Q: What does PBEsol+DMFT give for TiCo5Ge4 (P4/mmm)?
A: The linear specific heat coefficient γ is 47.20 mJ/(mol K²).

Task: estimate the PBEsol+DMFT result for Mo3W3Si2 (R32).
Answer: linear specific heat coefficient γ 8.944 mJ/(mol K²)

Task: estimate the PBEsol+DMFT result for Sc₂Ru₃Ir (No. 166) (on the lattice of Sc2Fe3Ir).
Answer: linear specific heat coefficient γ 11.634 mJ/(mol K²)

Q: What does PBEsol+DMFT give for Sc₃RhCo₂ (No. 139)?
A: The linear specific heat coefficient γ is 9.402 mJ/(mol K²).